CaBi3 (Pm-3m, No. 221) / PET-MAD-S 1.6 (machine-learned potential) / volume of the unit cell 122.5 Å³ / number of atoms in the cell 4 / volume per atom 30.63 Å³
Ga5P2AsBi2 (C2, No. 5) / r²SCAN / cell volume V (Z = 2) 495.9 Å³